With r2SCAN meta-GGA, we obtain for monoclinic Li6Au5Zn (space group C2/m, #12) an imaginary part of the interband dielectric function at 0.5 eV of 101, an imaginary part of the interband dielectric function at 0.75 eV of 40, an imaginary part of the interband dielectric function at 1 eV of 32, an imaginary part of the interband dielectric function at 1.25 eV of 22, an imaginary part of the interband dielectric function at 1.5 eV of 15 and an imaginary part of the interband dielectric function at 2 eV of 8.2.
Calculations on NaV2Br6 (space group C2/m) with r2SCAN+U+rVV10 yield an imaginary part of the interband dielectric function at 3 eV of 0.48 and an imaginary part of the interband dielectric function at 5 eV of 3.4.
Calculations on monoclinic Ba2AuGaP (space group P21/m, #11) with r2SCAN+rVV10 yield an imaginary part of the interband dielectric function at 3 eV of 9.7 and an imaginary part of the interband dielectric function at 5 eV of 5.9.
With r2SCAN meta-GGA, we obtain for orthorhombic ZrPd2Ag (space group Pmmn, #59) an imaginary part of the interband dielectric function at 0.5 eV of 33, an imaginary part of the interband dielectric function at 0.75 eV of 31, an imaginary part of the interband dielectric function at 1 eV of 24, an imaginary part of the interband dielectric function at 1.25 eV of 17, an imaginary part of the interband dielectric function at 1.5 eV of 13 and an imaginary part of the interband dielectric function at 2 eV of 17.